PBEsol+DMFT predicts that NbWGe2Si2 [Cmmm] has a γ_el of 3.846 mJ/(mol K²).
PBEsol+DMFT gives ZrIrPtNi [Pmmm] a γ_el of 13.716 mJ/(mol K²).
PBEsol+DMFT predicts that Nb₆CuAsP [P6̄] (-1.2% biaxial strain in the (0001) plane) has a γ_el of 22.131 mJ/(mol K²).
PBEsol+DMFT gives MnIr₃ [P6₃/mmc] (remark: not the ground state) a γ_el of 20.480 mJ/(mol K²).
PBEsol+DMFT predicts that Ti₂Cu₃Al [P6₃/mmc] has a γ_el of 44.562 mJ/(mol K²).
PBEsol+DMFT gives ScCo₂Sn [Fm3̄m] (+3% biaxial strain in the (001) plane, other dimensions held) a γ_el of 35.492 mJ/(mol K²).
PBEsol+DMFT predicts that Hf5Ru4Co [P4/mmm] has a γ_el of 12.25 mJ/(mol K²).
PBEsol+DMFT gives BaSrCuO3 [Pmmm] (1 + 1 superlattice) a γ_el of 3.378 mJ/(mol K²).
PBEsol+DMFT gives VNiGa(112̄0) surface [P6̄m2] (4.1 Å film) a γ_el of 22.266 mJ/(mol K²).
PBEsol+DMFT gives MgNb₂B₆ [P6/mmm] a γ_el of 4.122 mJ/(mol K²).
PBEsol+DMFT predicts that NiIn4 [Pm-3m] has a γ_el of 7.655 mJ/(mol K²).
Measurements on unstrained Nb (bcc, Im-3m) find a Sommerfeld coefficient of 7.79 mJ/(mol K²). PBEsol+DMFT predicts that Nb [Im-3m] (-3% uniaxial strain along [001]) has a γ_el of 4.086 mJ/(mol K²).
PBEsol+DMFT gives YSc2Pd3 [P4/mmm] a γ_el of 8.856 mJ/(mol K²).
PBEsol+DMFT predicts that NbCu2Al [P63/mmc] has a γ_el of 3.112 mJ/(mol K²).
PBEsol+DMFT predicts that VPtS₂Se₂ [Pm] (on the lattice of TaPtS2Se2) has a γ_el of 27.588 mJ/(mol K²).
PBEsol+DMFT predicts that WCo₃(100) surface [Pmmn] (4.0 Å film) has a γ_el of 35.396 mJ/(mol K²).